Calculated properties

Q: What does PBE give for Gd₉N₇O₃ (Cm, no. 8)?
A: The unit-cell volume is 608.8 Å³ and the number of formula units Z is 2.